compound, symmetry, case, method, remark, MLIP-based phonon thermal conductivity in the b direction at 300 K from Boltzmann transport theory [W m-1 K-1], κL along c at 300 K (MLIP-BTE) [W m-1 K-1]
Al4NiY, Cmcm, temperature: 300, "Boltzmann equation in PET-MAD, on a structure that the potential relaxed and DFT didn't", "without scattering by electrons; metallic, and in good metals electrons carry most of the heat; the lattice part leaves out scattering by electrons, so may be too high", 5.73, 6.79